## Al1 Ga1 N1 P1 (space group P3m1, No. 156), +3% uniaxial strain along [0001]
GGA-PBEsol results
lowest optical-branch frequency at the BZ center (negative for an imaginary mode): 113.8 cm⁻¹

## Hg4 S1 Se3 (space group Amm2, No. 38), -4.5% uniaxial strain along [010], other dimensions held
r²SCAN results
lowest optical-branch frequency at the BZ center (negative for an imaginary mode): -26.86 cm⁻¹

## Cu1 O2 P2 Y2 Zn1 (space group P4̄m2, No. 115)
GGA-PBEsol results
lowest optical-branch frequency at the BZ center (negative for an imaginary mode): 65.84 cm⁻¹

## Ga1 Ni4 Sc1 (space group Cmmm, No. 65)
HSE results
lowest optical-branch frequency at the BZ center (negative for an imaginary mode): 79.12 cm⁻¹

## Ge2 Ta2 V1 Zr1 (space group I4mm, No. 107)
r²SCAN results
lowest optical-branch frequency at the BZ center (negative for an imaginary mode): 99.16 cm⁻¹

## V3Cu2 (space group I4/mmm), at 3 GPa
r²SCAN results
lowest optical-branch frequency at the BZ center (negative for an imaginary mode): 151.8 cm⁻¹

## Al3 As1 In1 Sb3 (space group Cm, No. 8), +3% biaxial strain in the (001) plane, other dimensions held
GGA-PBEsol results
lowest optical-branch frequency at the BZ center (negative for an imaginary mode): 42.13 cm⁻¹

## Ag4 Pd4 Pt1 (space group I4/mmm, No. 139), +2% uniaxial strain along [001]
EAM (force field) results
lowest optical-branch frequency at the BZ center (negative for an imaginary mode): 87.27 cm⁻¹

## Ag3 Cu5 (space group Amm2, No. 38)
r²SCAN results
lowest optical-branch frequency at the BZ center (negative for an imaginary mode): 55.64 cm⁻¹

## ScCuOS (space group P4/nmm), at 5 GPa
r²SCAN results
lowest optical-branch frequency at the BZ center (negative for an imaginary mode): 55.54 cm⁻¹
average ε_∞: 7.727
static refractive index n(0) averaged over directions: 2.780
birefringence (n_e − n_o): -0.146

## S1 Se4 Sr5 (space group I4/mmm, No. 139), at 2 GPa
GGA-PBEsol results
lowest optical-branch frequency at the BZ center (negative for an imaginary mode): 42.03 cm⁻¹
average ε_∞: 5.396
static refractive index n(0) averaged over directions: 2.323
birefringence (n_e − n_o): -0.002

## Ba1 Cu1 Sn1 (space group P4/nmm, No. 129)
HSE results
lowest optical-branch frequency at the BZ center (negative for an imaginary mode): 46.37 cm⁻¹

## Zr3N2O3 (space group Cmcm)
r²SCAN results
lowest optical-branch frequency at the BZ center (negative for an imaginary mode): 114.0 cm⁻¹
average κ_L at 300 K: 15.31 W/(m·K)
mean κ_lat of the monoisotopic crystal at T = 300 K: 15.48 W/(m·K)

## Hf1 O6 Si2 (space group Cm, No. 8), on the lattice of HfTi2O6
GGA-PBEsol results
lowest optical-branch frequency at the BZ center (negative for an imaginary mode): -99.33 cm⁻¹
average ε_∞: 4.172
static refractive index n(0) averaged over directions: 2.043

## Cs1 K1 Na1 Sb1 (space group P3̄m1, No. 164)
r²SCAN results
lowest optical-branch frequency at the BZ center (negative for an imaginary mode): 33.76 cm⁻¹

## Ca1 N1 Rh1 Si1 (space group P4/nmm, No. 129)
GGA-PBEsol results
lowest optical-branch frequency at the BZ center (negative for an imaginary mode): 104.2 cm⁻¹
phonon contribution to the basal-plane electrical resistivity at 300 K: 30.91 μΩ cm
e-ph resistivity at 300 K (I ∥ c): 182.3 μΩ cm
λ_ep: 0.249
300 K electron mean free path: 14.29 nm

## B1 YN, +3% uniaxial strain along [001]
HSE results
lowest optical-branch frequency at the BZ center (negative for an imaginary mode): 42.38 cm⁻¹

## MgZnHg2SeTe3 (space group Pmm2)
MACE-MPA-0 (machine-learned potential) results
lowest optical-branch frequency at the BZ center (negative for an imaginary mode): 27.52 cm⁻¹

## Hf1 Hg2 Zr3 (space group P4mm, No. 99), on the lattice of HfZr3Pt2
GGA-PBEsol results
lowest optical-branch frequency at the BZ center (negative for an imaginary mode): 75.86 cm⁻¹

## HfZrO4 (space group Pc), -0.5% biaxial strain in the (001) plane
r²SCAN results
lowest optical-branch frequency at the BZ center (negative for an imaginary mode): 127.9 cm⁻¹
average ε_∞: 4.873
static refractive index n(0) averaged over directions: 2.208

## La2PtPd (space group R-3m)
GGA-PBEsol results
lowest optical-branch frequency at the BZ center (negative for an imaginary mode): 79.59 cm⁻¹

## TiAl2 (space group Cmmm), -2% biaxial strain in the (100) plane
HSE results
lowest optical-branch frequency at the BZ center (negative for an imaginary mode): 222.3 cm⁻¹

## Al3 Rh1 Ru3 Ta1 (space group Amm2, No. 38)
MACE-MPA-0 (machine-learned potential) results
lowest optical-branch frequency at the BZ center (negative for an imaginary mode): 117.0 cm⁻¹

## Ti3Zn2Sn (space group P4/mmm), on the lattice of Ti3Zn2Ga
SevenNet-0 (machine-learned potential) results
lowest optical-branch frequency at the BZ center (negative for an imaginary mode): 94.57 cm⁻¹